formula  space group  functional  ρ0λ within the basal plane [10⁻¹⁶ Ω m²]  ρλ product along [001] [10⁻¹⁶ Ω m²]
Sc2PO  R-3m  DFT (LDA)  13.87  11.09